Task: estimate the r²SCAN result for Cu2B2Se3S in C2, No. 5.
Answer: highest phonon frequency 657 cm-1, highest longitudinal phonon frequency at gamma 630 cm-1, mean phonon frequency 279 cm-1, Debye temperature of the mean phonon frequency 534 K, widest phonon gap 157 cm-1 and zero point energy 51.8 meV/atom

Q: What does r²SCAN give for BiMgIrO6 in P-31c, No. 163?
A: The highest phonon frequency is 679 cm-1, the mean phonon frequency is 355 cm-1, the Debye temperature of the mean phonon frequency is 682 K, the widest phonon gap is 52 cm-1, the zero point energy is 66.1 meV/atom and the isochoric specific heat at 298 K is 0.330 J/(g K).